Simulation summary

r²SCAN with HSE06 band edges run on Hf2N2S [P-3m1], Si on N's site (remark: further charges may be stable) finished: E(−/0) - E_VBM = 1.59 eV, E_CBM - E(−/0) = 0.17 eV
r²SCAN with HSE06 band edges run on AgPO3 [P21/c], interstitial Ag (remark: further charges may be stable) finished: E(−/+) - E_VBM = 3.11 eV, E_CBM - E(−/+) = 0.71 eV
hybrid DFT (HSE06) run on AgHg2BS4 [Pmn21], S on Hg's site (remark: further charges may be stable) finished: E(+/2+) - E_VBM = 0.10 eV, E_CBM - E(+/2+) = 1.54 eV, E(0/+) - E_VBM = 0.43 eV, E_CBM - E(0/+) = 1.21 eV
r²SCAN+rVV10 with HSE06 band edges run on 2H-WSe₂, Ta-for-W substitution (TaW) finished: E(−/0) - E_VBM = 0.09 eV, E_CBM - E(−/0) = 1.41 eV
DD-RSH-CAM run on yavapaiite-type BaGe(PO4)2 [C2/m], interstitial O finished: E(0/+) - E_VBM = 3.19 eV, E_CBM - E(0/+) = 5.90 eV, E(2−/0) - E_VBM = 5.13 eV, E_CBM - E(2−/0) = 3.96 eV
r²SCAN+rVV10 with HSE06 band edges run on InAlSb2 [R3m], O on Sb's site, site 3a at 0 0 0.62 finished: E(−/+) - E_VBM = 0.24 eV, E_CBM - E(−/+) = 0.92 eV
DD-RSH-CAM run on Ca4 Nb2 O9 [P2₁/c], W-for-Nb substitution (WNb), 4e site (0.33, 0.51, 0.16) finished: E(0/+) - E_VBM = 4.61 eV, E_CBM - E(0/+) = 1.64 eV, E(−/0) - E_VBM = 5.57 eV, E_CBM - E(−/0) = 0.68 eV, E(2−/−) - E_VBM = 5.63 eV, E_CBM - E(2−/−) = 0.62 eV
DFT (r2SCAN) run on m-HfO₂, defect pair of a W-for-Hf substitution and a La-for-Hf substitution (WHf–LaHf) (remark: some electrons of La_Hf–W_Hf(-4) may be the host's own) finished: E(4−/2−) - E_VBM = 4.67 eV
hybrid DFT (HSE06) run on Cd3 S2 Te1 [Fdd2], antisite S on the Cd sublattice (SCd), site 16b, x/a = 0.02, y/b = 0.08, z/c = 0.51 (remark: further charges may be stable) finished: E(+/2+) - E_VBM = 0.15 eV, E_CBM - E(+/2+) = 1.52 eV, E(0/+) - E_VBM = 0.25 eV, E_CBM - E(0/+) = 1.42 eV, E(−/0) - E_VBM = 1.32 eV, E_CBM - E(−/0) = 0.35 eV
r²SCAN with HSE06 band edges run on Cd1 Cu2 S2 Se2 Sn1 [C2], H interstitial (Hᵢ) finished: E(0/+) - E_VBM = 0.85 eV, E_CBM - E(0/+) = 0.01 eV
r²SCAN with HSE06 band edges run on SrGa2O4 [P21/c], Ga vacancy, site 4e at 0.3 0.59 0.89 finished: E(2+/3+) - E_VBM = 1.44 eV, E_CBM - E(2+/3+) = 3.49 eV, E(+/2+) - E_VBM = 1.54 eV, E_CBM - E(+/2+) = 3.39 eV, E(0/+) - E_VBM = 1.93 eV, E_CBM - E(0/+) = 3.00 eV
hybrid DFT (HSE06) run on amorphous La₂₀Al₂₀O₆₀ (at.%), Ti-for-La substitution (TiLa), site average (remark: this method failed its lab check; a learned potential made the glass) finished: E(0/+) - E_VBM = 3.56 eV, E_CBM - E(0/+) = 1.70 eV, E(−/0) - E_VBM = 4.71 eV, E_CBM - E(−/0) = 0.56 eV